Calculated properties

Cr2(PO4)3 [R-3] by r2SCAN+U → density of states at the Fermi level 0.26 per eV per atom
Al4Nb2Lu [I4/mmm], (001) in-plane biaxial strain of +3% by DFT-PBEsol → density of electronic states g(E) within roughly 0.2 eV on either side of the Fermi level 0.561 states/eV per atom, strain-induced change in total energy 22.75 meV atom⁻¹, mean in-plane normal stress in the tension-positive convention 6.203 GPa
CuNi8Co4 [C2/m] by DFT-r2SCAN → cell volume per atom 11 Å³ per atom
ZrHf3O8 [I-42m], Ho incorporated on the Zr sublattice (Ho_{Zr}) by DFT-HSE06 (remark: 4f levels left out) → (+1/-1) thermodynamic transition level above the valence band edge 1.29 eV, (+1/-1) thermodynamic transition level below the conduction band edge 4.88 eV
AgCd2AlS4 [I-42m] by derived from AMSET without the carriers' screening of phonons (r2SCAN's bands fitted to HSE06's, with spin-orbit coupling), and from the phonons' Boltzmann equation (r2SCAN+rVV10) → figure of merit zT at 600 K and optimal hole doping, with κ_l scaled from its 300 K value 0.54
Ga2Ru4MgSc [P4/mmm] by r2SCAN + spin-orbit coupling → spin magnetisation 0.19 T
Ni5PtZn6 [Cmmm] by DFT-r2SCAN → Re ε_r at 633 nm wavelength -7.0, imaginary relative permittivity (2nk) at 633 nm 16
B2 ScCu [Pm-3m], (100) surface, ending in Sc over Cu by DFT-r2SCAN → work function φ 3.5 eV
Ba4PtSb2 [I-42d] by r2SCAN+rVV10 → density 6.20 g/cm3, cohesive energy E_c 4.07 eV atom⁻¹
YBiP2O8 [I-4m2], interstitial H atom (H_{i}), growth conditions most conducive to defect formation by r2SCAN with HSE06 band edges → formation energy E_f of the defect with charge +1 for a Fermi level at the top of the valence band -1.46 eV, formation energy E_f of the defect with charge -1 for a Fermi level at the top of the valence band 6.30 eV
Mo3Te2S4 [P3m1], n-type conduction by r2SCAN + spin-orbit coupling (remark: The undoped crystal's own electrons and holes change the coefficient by 10 μV/K or more up to 10²⁰ per cm³ at 300 K, up to 10²⁰ at 600 K and up to 10²¹ at 900 K, and the second set's often at heavier doping and lower temperature too. Those values, of which some even have their sign reversed, hang on the overlap, and on giving electrons and holes the same relaxation time. r2SCAN can close a real gap. HSE06 gives these bands no gap) → Seebeck coefficient α for a doping density of 1e+18/cm³ at 600 K 0 uV/K, Seebeck coefficient α for a doping density of 1e+20/cm³ at 600 K -13 uV/K, Seebeck coefficient α for a doping density of 1e+21/cm³ at 600 K -44 uV/K
ThHf2O3I6 [Cm] by DD-RSH-CAM+SOC → calculated VBM–CBM gap 1.9 eV
In2MgCu2S5 [Cm] by DFT-r2SCAN → electron effective mass m_e* along the b direction 0.15 m₀, effective electron mass at 15° to the c direction 0.15 m₀, electron effective mass at 15° from the normal to the bc plane 0.18 m₀
cristobalite-type BAsO4 by a fit to the RPA's screening (on r2SCAN's bands) → inverse range of the dielectric screening 1.41 Å⁻¹
HfZr3O8 [P1], -0.75% biaxial strain in the (001) plane by DFT-r2SCAN (remark: doubtful) → conduction-band effective mass 1.92 m₀
Ta3B2 [P4/mbm] by r2SCAN+rVV10, for the best-conducting or the mean polarisation (remark: above a zero of ε1 at 1.49 eV that is too damped to count) → lowest plasmon energy for the most conductive or the average polarisation 23.31 eV
GaAg3La2 [Pmm2] by DFT-r2SCAN → La-5d N(E_F) per eV per La atom 1.01, La-4f N(E_F) per eV per La atom 0.12, Ag-4d N(E_F) per eV per Ag atom 0.046, Ga-4s N(E_F) per eV per Ga atom 0.047, Ga-4p N(E_F) per eV per Ga atom 0.61
HfCs2Ge3O9 [P63/m] by DFT-r2SCAN → shortest Ge–O distance 1.72 angstrom, shortest Hf–O distance 2.08 angstrom, shortest Cs–O distance 3.14 angstrom
La2GdSbO7 [Imma] by DFT-r2SCAN → mean-field estimate of the ordering temperature 2.1 K, Weiss temperature -2.1 K, magnon bandwidth 0.15 meV, maximum magnon velocity 0.089 km/s, minimum magnon velocity v_min 0.01 km/s
Ba4TeSeI2 [P2/m] by r2SCAN+rVV10 → Ba-5d N(E_F) per eV per Ba atom 0.83, Te-5s N(E_F) per eV per Te atom 0.001, Te-5p N(E_F) per eV per Te atom 0.048, Se-4p N(E_F) per eV per Se atom 0.031, I-5p N(E_F) per eV per I atom 0.041
PbRuF6 [P-1] by DFT-r2SCAN → magnetisation μ_0M 0.19 T
Ag24Sb7SiS32 [Cm] by r2SCANh → density 4.89 g/cm3, energy above the lowest-energy combination of other phases 12 meV atom⁻¹
SnHgRb2Te4 [I-42m] by r2SCAN+rVV10 → conduction-band effective mass 0.29 m₀
WNb5 [C2/m] by PET-MAD-S 1.6 (machine-learned potential) → cell volume per atom 18 Å³ per atom
Ba3Li4Sb4 [Immm], n-type conduction by r2SCAN + spin-orbit coupling (remark: The undoped crystal's own electrons and holes change the coefficient by 10 μV/K or more up to 10²⁰ per cm³ at 300 K, up to 10²⁰ at 600 K and up to 10²⁰ at 900 K, and the second set's often at heavier doping and lower temperature too. Those values, of which some even have their sign reversed, hang on the overlap, and on giving electrons and holes the same relaxation time. r2SCAN can close a real gap. HSE06 gives these bands a gap of 0.02 eV) → maximum power factor per unit relaxation time (PF/τ) at 300 K 3.1 ×10¹⁰ W/(m K² s), maximum power factor per unit relaxation time (PF/τ) at 600 K 7.2 ×10¹⁰ W/(m K² s), maximum power factor per unit relaxation time (PF/τ) at 900 K 11 ×10¹⁰ W/(m K² s)
ZrLaGe3 [P63/mmc] by DFT-r2SCAN → stiffness coefficient c11 192 GPa, stiffness coefficient c12 61.5 GPa, stiffness coefficient c13 47.7 GPa, stiffness coefficient c33 157 GPa, stiffness coefficient c44 54.8 GPa
AgMoHf [P4/nmm] by DFT-r2SCAN → avg. Im ε_inter for λ from 800 to 2500 nm 22
Cd3Pt [P4/mmm] by TPSS → cell volume per atom 19 Å³ per atom
Pt3Mn [Pm-3m], in the unit cell of MnFe3 by DFT-r2SCAN (remark: without LO-TO splitting) → highest optical phonon frequency at Γ 293 cm⁻¹
Ga2PdCaGe [Imm2] by DFT-r2SCAN → Bader volume averaged over Ca sites 14.1 Å³, Bader volume averaged over Pd sites 21.6 Å³, Bader volume averaged over Ga sites 18.1 Å³, Bader volume averaged over Ge sites 22.2 Å³
As2Te3(001) (C2/m) on top of YF3(111) (Pnma) by r2SCAN+rVV10 with HSE06 band edges → VBM of As2Te3 relative to YF3 5.12 eV, CBM of As2Te3 relative to YF3 -4.53 eV
Ag8Ga2Sn [Imm2] by DFT-r2SCAN → electric field gradient V_zz at Ga 4.82 ×10²¹ V/m², asymmetry parameter of the electric field gradient at Ga 0.41, size of the Ga NMR quadrupolar coupling C_Q 19.9 MHz, highest-frequency Ga NQR line 10.2 MHz, electric field gradient V_zz at Sn 2.82 ×10²¹ V/m², asymmetry parameter of the electric field gradient at Sn 0.58